{"compound": "Ga₄(OH)₈Cl₃F", "space_group": "P1", "method": "r2SCAN meta-GGA", "total spin moment per formula unit [μB]": 0.00}